Calculated properties

Q: What does DFT (r2SCAN) give for SnBi$_{6}$O$_{12}$ (space group R$\bar{3}$)?
A: The magnitude of the spin contribution to the oxygen magnetic moment in the presence of SOC is 0.12 μ_B and the net spin moment with SOC is 1.84 μB per formula unit.

Q: What does DFT (r2SCAN) give for a cubic Rb₂KBiF₆(100) slab (space group Fm3̄m) (KBiF₄-terminated, with F beneath and, on the other side, F-terminated, with 2 Rb beneath)?
A: The mean direction-averaged surface stress (tensile positive) is 0.6 N/m.

Q: What does DFT (r2SCAN) give for GaIn$_{2}$AuBa (space group Imm2)?
A: The elastic stiffness constant C$_{11}$ is 90.8 GPa, the elastic stiffness constant C$_{12}$ is 26.7 GPa, the elastic stiffness constant C$_{13}$ is 41.2 GPa, the elastic stiffness constant C$_{22}$ is 80.4 GPa, the elastic stiffness constant C$_{23}$ is 49.8 GPa and the elastic stiffness constant C$_{33}$ is 80.3 GPa.

Task: estimate the DFT (r2SCAN) result for AgYOS (space group Pcca).
Answer: frequency of the strongest IR mode 374 cm-1, integrated intensity of the strongest infrared absorption band 674 km/mol, total integrated IR intensity 2728 km/mol and highest LO frequency of the IR-active modes 585 cm-1